monoclinic Ba$_2$P$_2$S$_6$ (P2$_1$/c, monoclinic) was studied in r2SCAN+rVV10, where its energy spacing of the two uppermost valence bands equals 0.00 eV.
tetragonal BaIr$_2$Zn$_2$ (I4/mmm, tetragonal) was studied in DFT (r2SCAN), where its worst-axis ρ$_{0λ}$ equals 67.4 ×10⁻¹⁶ Ω m².